Calculations on TiMoGeSi3 (C2) with r2SCAN meta-GGA yield a volume of the conventional unit cell (12 atoms) of 169.4 Å³ and a volume per atom of 14.12 Å³.
Calculations on Co2HfSc (Fm-3m) with PET-OMat-S (machine-learned potential) yield a volume of the conventional unit cell (Z = 4) of 248.0 Å³.
With r²SCAN+rVV10, we obtain for Ga3CoO6 (P-6m2) a volume of the conventional unit cell (10 atoms) of 100.7 Å³ and a volume per atom of 10.07 Å³.
With r2SCAN meta-GGA, we obtain for Pt2SrAs2 (P2_1/c) a volume of the conventional unit cell (20 atoms) of 400.4 Å³.
Calculations on Nb3HfCN3 (Pm-3m) with DFT-LDA yield a volume of the conventional unit cell (Z = 1) of 84.64 Å³.
Calculations on BaSr2PbO5 (P-42m) with DFT (PBEsol) yield a volume of the conventional unit cell (Z = 1) of 172.3 Å³.
Calculations on ZnO (P4_2/mmc) with r2SCAN meta-GGA yield a volume of the conventional unit cell (Z = 2) of 47.29 Å³.
Calculations on Mn2C (Pnnm) with r2SCAN meta-GGA (remark: doubtful) yield a volume of the conventional unit cell of 63.76 Å³, a number of atoms in the cell of 6 and a volume per atom of 10.63 Å³.
Calculations on Al2InPt3 (P6/mmm) with r2SCAN meta-GGA yield a volume of the conventional unit cell (6 atoms) of 108.7 Å³ and a volume per atom of 18.11 Å³.
Calculations on AuCaSi (P-6m2) with rev-vdW-DF2 yield a volume of the conventional unit cell (3 atoms) of 62.18 Å³ and a volume per atom of 20.73 Å³.
Calculations on Ca4N2ClI (R-3m) with r2SCAN meta-GGA yield a volume of the conventional unit cell (hexagonal axes) of 502.7 Å³ and a number of formula units Z of 3.
Calculations on Ga4Ni2Ca3 (C2/m) with PET-OMat-S (machine-learned potential) yield a volume of the conventional unit cell (Z = 2) of 372.6 Å³.
Calculations on Pd5Rh (P-3m1) with r2SCAN meta-GGA yield a volume of the conventional unit cell (6 atoms) of 89.10 Å³.
Calculations on ordered CdSnAs1.5P0.5 (C2) with HSE06+D3 yield a volume of the conventional unit cell of 422.7 Å³, a number of atoms in the cell of 16 and a volume per atom of 26.42 Å³.
With DFT (PBEsol), we obtain for BaSrNI (P-6m2) a volume of the conventional unit cell (Z = 2) of 226.0 Å³.
Calculations on PtAu (P-6m2) with EAM (force field) yield a volume of the conventional unit cell of 32.18 Å³ and a number of atoms in the cell of 2.